Computed values

r2SCAN+U gives Mn₂HPO₃F₂ (Pnma, #62) an electron density-of-states effective mass of 1.5 m0, a N_C (300 K) of 4.6e+19 cm⁻³, a spacing of the two lowest conduction bands in the spin channel of the CBM of 0.24 eV, a hole eff. mass of 21 m0, a density-of-states mass m_d* for holes of 21 m0 and an effective density of states at the valence band edge at 300 K of 2.4e+21 cm⁻³. r2SCAN predicts that ScCuBaS₃ (Cmcm, #63) has an electron density-of-states effective mass of 0.82 m0, a N_C (300 K) of 1.9e+19 cm⁻³, an energy of the next conduction band above the lowest one of 0.32 eV, a hole eff. mass of 0.84 m0, a density-of-states mass m_d* for holes of 0.97 m0 and an effective density of states at the valence band edge at 300 K of 2.4e+19 cm⁻³. r2SCAN gives monazite-type calcium selenate an electron density-of-states effective mass of 0.56 m0, a N_C (300 K) of 1.1e+19 cm⁻³, an energy of the next conduction band above the lowest one of 1.11 eV, a hole eff. mass of 9.3 m0, a density-of-states mass m_d* for holes of 9.6 m0 and an effective density of states at the valence band edge at 300 K of 7.5e+20 cm⁻³. r2SCAN gives MoPa₂PbO₈ (Cmmm, #65) an electron density-of-states effective mass of 7.2 m0, a N_C (300 K) of 4.8e+20 cm⁻³, a spacing of the two lowest conduction bands in the spin channel of the CBM of 0.47 eV, a hole eff. mass of 38 m0, a density-of-states mass m_d* for holes of 17 m0 and an effective density of states at the valence band edge at 300 K of 1.8e+21 cm⁻³. r2SCAN+rVV10 predicts that ZnLuRbS₃ (Cmcm, #63) has an electron density-of-states effective mass of 0.77 m0, a N_C (300 K) of 1.7e+19 cm⁻³, an energy of the next conduction band above the lowest one of 0.34 eV, a hole eff. mass of 0.79 m0, a density-of-states mass m_d* for holes of 1.4 m0 and an effective density of states at the valence band edge at 300 K of 4e+19 cm⁻³. r2SCAN gives UNiBaS₄ (P1̄, #2) an electron density-of-states effective mass of 5.1 m0, a N_C (300 K) of 2.9e+20 cm⁻³, a spacing of the two lowest conduction bands in the spin channel of the CBM of 0.02 eV, an exchange splitting between the conduction band minima of the two spin channels of 1.09 eV, a hole eff. mass of 2.4 m0 and a density-of-states mass m_d* for holes of 2.8 m0. r2SCAN+rVV10 gives EuLu2Se4 (Pnma) an electron density-of-states effective mass of 0.62 m0, a N_C (300 K) of 1.2e+19 cm⁻³, a spacing of the two lowest conduction bands in the spin channel of the CBM of 0.28 eV, a density-of-states mass m_d* for holes of 38 m0, an effective density of states at the valence band edge at 300 K of 5.9e+21 cm⁻³ and a valence-band separation E_v1 − E_v2 within the VBM spin channel of 0.00 eV. r2SCAN+rVV10 gives HfAg₂Cs₂S₄ (C222, #21) an electron density-of-states effective mass of 0.61 m0, a N_C (300 K) of 1.2e+19 cm⁻³, an energy of the next conduction band above the lowest one of 0.62 eV, a hole eff. mass of 0.99 m0, a density-of-states mass m_d* for holes of 2.5 m0 and an effective density of states at the valence band edge at 300 K of 9.9e+19 cm⁻³. r2SCAN gives Zn₃K₂O₄ (C2/c, #15) an electron density-of-states effective mass of 0.33 m0, a N_C (300 K) of 4.7e+18 cm⁻³, an energy of the next conduction band above the lowest one of 3.02 eV, a hole eff. mass of 2.7 m0, a density-of-states mass m_d* for holes of 4.3 m0 and an effective density of states at the valence band edge at 300 K of 2.2e+20 cm⁻³. r2SCAN+U gives CuNi2(PO4)2 (P21/c) an electron density-of-states effective mass of 6.4 m0, a N_C (300 K) of 4e+20 cm⁻³, a spacing of the two lowest conduction bands in the spin channel of the CBM of 0.00 eV, an exchange splitting between the conduction band minima of the two spin channels of 1.60 eV, a hole eff. mass of 5.1 m0 and a density-of-states mass m_d* for holes of 3.9 m0. r2SCAN gives Nb₁₀BaSiO₁₉ (P6₃, #173) an electron density-of-states effective mass of 9.3 m0, a N_C (300 K) of 7.1e+20 cm⁻³, a spacing of the two lowest conduction bands in the spin channel of the CBM of 0.00 eV, a hole eff. mass of 8.2 m0, a density-of-states mass m_d* for holes of 8.0 m0 and an effective density of states at the valence band edge at 300 K of 5.7e+20 cm⁻³. r2SCAN predicts that yttrium zirconate (Y₂Zr₂O₇) (P2₁, #4) has an electron density-of-states effective mass of 5.4 m0, a N_C (300 K) of 3.2e+20 cm⁻³, an energy of the next conduction band above the lowest one of 0.00 eV, a hole eff. mass of 27 m0, a density-of-states mass m_d* for holes of 14 m0 and an effective density of states at the valence band edge at 300 K of 1.3e+21 cm⁻³. r2SCAN+rVV10 predicts that indium monotelluride (InTe) (P6₃/mmc, #194) has an electron density-of-states effective mass of 0.62 m0, a N_C (300 K) of 1.2e+19 cm⁻³, an energy of the next conduction band above the lowest one of 0.48 eV, a hole eff. mass of 0.26 m0, a density-of-states mass m_d* for holes of 0.48 m0 and an effective density of states at the valence band edge at 300 K of 8.4e+18 cm⁻³. As measured, InTe (tetragonal, I4/mcm) has a hole mass of 0.26 m_e. r2SCAN predicts that MoLuO₄Br (P1̄, #2) has an electron density-of-states effective mass of 1.9 m0, a N_C (300 K) of 6.7e+19 cm⁻³, an energy of the next conduction band above the lowest one of 0.10 eV, a hole eff. mass of 1.2 m0, a density-of-states mass m_d* for holes of 5.8 m0 and an effective density of states at the valence band edge at 300 K of 3.5e+20 cm⁻³. r2SCAN+rVV10 gives InCeBa₃S₆ (R3̄c, #167) an electron density-of-states effective mass of 14 m0, a N_C (300 K) of 1.3e+21 cm⁻³, a spacing of the two lowest conduction bands in the spin channel of the CBM of 0.00 eV, a density-of-states mass m_d* for holes of 17 m0, an effective density of states at the valence band edge at 300 K of 1.8e+21 cm⁻³ and a valence-band separation E_v1 − E_v2 within the VBM spin channel of 1.77 eV.